First-principles data

Pt6ZnMg [Fm-3m, No. 225]
functional: BEEF-vdW
cell volume per atom: 15.7 Å³/atom

Sm2SCl4 [C2/c]
functional: DFT-r2SCAN
c_V(298 K): 0.347 J/g·K

Cu2Ge [Pnma]
functional: DFT-r2SCAN
partial DOS of Cu 3d states at E_F per eV and Cu atom: 0.10
partial DOS of Ge 4s states at E_F per eV and Ge atom: 0.070
partial DOS of Ge 4p states at E_F per eV and Ge atom: 0.40

NbTl2CsO4 [Pmn2_1, No. 31]
functional: r2SCAN+rVV10
occupation n_4d per Nb atom: 2.7
barycentre of the filled part of the Nb 4d band referenced to the valence band edge E_v: -3.82 eV
occupation n_2p per O atom: 4.9
barycentre of the filled part of the O 2p band referenced to the valence band edge E_v: -2.78 eV

gadolinium iron garnet (Fe5Gd3O12)
functional: r2SCAN+U
occupation n_5d per Gd atom: 1.2
barycentre of the filled part of the Gd 5d band referenced to the valence band edge E_v: -3.13 eV
occupation n_4f per Gd atom: 7.1
barycentre of the filled part of the Gd 4f band referenced to the valence band edge E_v: -2.72 eV
occupation n_3d per Fe atom: 5.7
barycentre of the filled part of the Fe 3d band referenced to the valence band edge E_v: -5.24 eV

AlZr2Sc [Cmcm, No. 63]
functional: DFT-r2SCAN
bare plasma frequency ω_pl: 2.65 eV
rms Fermi velocity ⟨v_F²⟩^(1/2): 2.43 ×10⁵ m/s
bulk resistivity × electron mean free path: 18.8 ×10⁻¹⁶ Ω m²
smallest intraband plasma frequency: 2.21 eV
maximum plasma frequency: 2.89 eV
best-axis ρλ: 16.5 ×10⁻¹⁶ Ω m²

AlCu3Se4 [I-42m, No. 121]
functional: DFT-r2SCAN
d_NN(Cu–Se): 2.38 Å
d_NN(Al–Se): 2.40 Å

Ruddlesden-Popper ZrBa2O4
functional: HSE06+BSE
RI at 589 nm (incl. excitons): 2.173

CdY2Ge2 [P4/mbm, No. 127]
functional: DFT-r2SCAN
mean vibrational wavenumber of the Y sublattice: 141 cm-1
mean vibrational wavenumber of the Cd sublattice: 84 cm-1
mean vibrational wavenumber of the Ge sublattice: 157 cm-1

ZnMg2Te3 [Cc, No. 9], substitutional holmium on the zinc site (HoZn)
functional: DFT-HSE06
remark: 4f levels left out
(1+/1-) level relative to the valence band maximum: 2.41 eV
(1+/1-) level's depth below the conduction band minimum: 0.52 eV

Ca2SiS4 [Ama2]
functional: DFT-r2SCAN
effective electron mass in the b direction: 0.82 mₑ
c-axis electron effective mass: 1.0 mₑ
electron effective mass m_e* along the a direction: 1.5 mₑ

Cd2TeSe [P-4m2, No. 115], inner-shell 3d electrons of Te atoms, reference: NiTe2, in space group 164
functional: DFT-r2SCAN
binding energy E_B (E_VBM = 0): 571.89 eV
shift in binding energy: -0.73 eV
initial-state contribution to the core-level shift: -1.71 eV
final-state contribution to the core-level shift: 0.97 eV